First-principles data

When rhombohedral perovskite BiAlO3 is calculated with LDA (remark: doubtful: it includes the strain energy of another functional's geometry), the enthalpy of formation is -2.50 eV per atom.

We ran r²SCANh on Ti2P4TeSe11 in P1 and found that its calculated E_gap is 1.80 eV.

When Ca2MnH6 in Fm-3m is calculated with r²SCAN, the 3d orbital population per Mn atom (occupied states) is 6.2, the mean energy of the filled manganese 3d states measured from the valence band edge is -1.37 eV, the 1s orbital population per H atom (occupied states) is 1.4 and the mean energy of the filled hydrogen 1s states measured from the valence band edge is -4.04 eV.

When Sr2MgIn3 in Cm is calculated with r²SCAN, the interband contribution to ε_2 at 0.5 eV is 23, the interband contribution to ε_2 at 0.75 eV is 28, the interband contribution to ε_2 at 1 eV is 23, the interband contribution to ε_2 at 1.25 eV is 19, the interband contribution to ε_2 at 1.5 eV is 28 and the interband contribution to ε_2 at 2 eV is 26.

We ran r²SCAN on interstitial As (As_i) diffusion in carbon (diamond-cubic, 1+ charge state, unpaired electrons: 2) (remark: If the spin changes on the way, to 0 unpaired electrons, the barrier in r2SCAN could be as low as 7.98 eV; If the spin changes on the way, to 0 unpaired electrons, the barrier in HSE06 could be as low as 7.86 eV) and found that its barrier to long-range migration in 3D is 8.35 eV.

When MgZnSnO4 in Imma is calculated with r²SCAN, the vibrational free energy F_vib at T = 50 K is 68 meV/atom, the vibrational free energy F_vib at T = 100 K is 67 meV/atom, the vibrational free energy F_vib at T = 200 K is 60 meV/atom, the vibrational free energy F_vib at T = 298 K is 46 meV/atom, the vibrational free energy F_vib at T = 600 K is -34 meV/atom and the vibrational free energy F_vib at T = 1000 K is -196 meV/atom.

When MgZrCo in Cmcm (6 GPa) is calculated with r²SCAN, the lowest optical-branch frequency at the BZ center (negative for an imaginary mode) is 100.4 cm^-1.

When valence-band holes in Ba2PO3N in Pnma is calculated with r²SCAN with spin–orbit coupling, the thermopower S with 1e+18 carriers/cm³ at 600 K is 727 μV K⁻¹, the thermopower S with 1e+19 carriers/cm³ at 600 K is 529 μV K⁻¹, the thermopower S with 1e+20 carriers/cm³ at 600 K is 332 μV K⁻¹ and the thermopower S with 1e+21 carriers/cm³ at 600 K is 145 μV K⁻¹.